First-principles data

When A15 Ti3Ir [Pm-3n] is calculated with r²SCAN, the volume of the unit cell (Z = 2) is 125.0 Å³.
We ran HSE06 on AgPt2Zn [I-4m2] and found that its conventional cell volume is 123.5 Å³ and its number of formula units Z is 2.